CsCoF3 (C2/m, #12), at 300 kelvin
functional: r²SCAN+U
median phonon mean free path for heat conduction: 21 nm
median v_g (heat carriers): 2.0 km s⁻¹
κ-weighted median phonon relaxation time: 8.3 ps